Task: estimate the HSE result for BaMn2N2 (I4/mmm).
Answer: magnetic moment per formula unit 0.00 μB

Q: What does r2SCAN+rVV10 give for MnSnO4 (I41md)?
A: The magnetic moment per formula unit is 0.00 μB.

Q: What does r²SCAN give for Pb3ZnTiGe4O14 (C2)?
A: The magnetic moment per formula unit is 0.00 μB.

Q: What does r²SCAN give for Li4MgFeN4 (Pmmn)?
A: The magnetic moment per formula unit is 0.00 μB.

Task: estimate the PBE+U result for Li4Ni3AlO8 (R-3m) (remark: another spin order may be lower).
Answer: magnetic moment per formula unit 2.99 μB

Task: estimate the r²SCAN result for NaScS2 (R-3m).
Answer: magnetic moment per formula unit 0.00 μB

Q: What does PBE+U give for NaBaCo2F7 (Imma)?
A: The magnetic moment per formula unit is 0.00 μB.

Task: estimate the r2SCANh result for PtGe15O32 (C2).
Answer: magnetic moment per formula unit 0.00 μB

Task: estimate the GGA-PBEsol result for MnReIr10 (C2/m) (remark: doubtful: it relaxed to a cell whose proportions differ from the given one's by over 8%; another spin order may be lower).
Answer: magnetic moment per formula unit 1.87 μB

Task: estimate the r²SCAN result for AgFeNbO4 (P4122).
Answer: magnetic moment per formula unit 0.00 μB

Task: estimate the r²SCAN result for Ba2CaV2O7 (Cmc21).
Answer: magnetic moment per formula unit 0.00 μB

Q: What does r²SCAN give for Li4AlIrO6 (C2)?
A: The magnetic moment per formula unit is 2.00 μB.

Task: estimate the r2SCAN+rVV10 result for AcNbO4 (I-4).
Answer: magnetic moment per formula unit 0.00 μB

Task: estimate the r²SCAN result for RuRh2Si4 (I41/a).
Answer: magnetic moment per formula unit 0.00 μB

Task: estimate the r2SCAN+rVV10 result for NbAl2C3 (P3).
Answer: magnetic moment per formula unit 0.29 μB

Task: estimate the GGA-PBEsol result for ScMnGe (Pnma) (remark: not the ground state).
Answer: magnetic moment per formula unit 1.99 μB

Task: estimate the BEEF-vdW result for Fe3GaSi2 (P6/mmm).
Answer: magnetic moment per formula unit 0.00 μB

Task: estimate the r2SCAN+rVV10 result for Hg2PCl2 (C2/m).
Answer: magnetic moment per formula unit 0.00 μB

Task: estimate the r2SCAN+rVV10 result for Rb2Pt3O8 (R-3m).
Answer: magnetic moment per formula unit 0.00 μB

Q: What does r2SCAN0 give for GaSO3Cl2F (P-1)?
A: The magnetic moment per formula unit is 0.00 μB.

Task: estimate the r2SCAN+rVV10 result for Ba3Au3C16 (Pmm2).
Answer: magnetic moment per formula unit 0.00 μB

Task: estimate the r2SCANh result for Ag2Hf(PO4)2 (P-3).
Answer: magnetic moment per formula unit 0.00 μB

Task: estimate the r²SCAN result for Y4O5 (P-3m1) (remark: the magnetic order is undecided).
Answer: magnetic moment per formula unit 0.4 μB

Q: What does r²SCAN give for CaMgZnN2 (P-3m1)?
A: The magnetic moment per formula unit is 0.00 μB.